Computed values

Compound; Functional; Unit-cell volume (2 atoms) [Å³]
hexagonal close-packed Lu; PET-MAD-S 1.6 (machine-learned potential); 56.24